First-principles data

Q: What does r²SCAN give for hexagonal GeK2O9Si3 (P63/m)?
A: The unit cell volume is 378.3 Å³ and the number of atoms in the cell is 30.

Q: What does r²SCAN+U give for tetragonal molybdenum fluoride MoF (I4/mmm)?
A: The cell volume (4 atoms) is 88.04 Å³ and the volume per atom is 22.01 Å³.

Q: What does PBE give for LaTiAl2O6 (R32)?
A: The cell volume (hexagonal axes) is 313.7 Å³ and the number of formula units Z is 3.

Q: What does PBEsol+D3(BJ) give for HgAl2S4 (I-4)?
A: The volume of the conventional unit cell (Z = 2) is 294.5 Å³.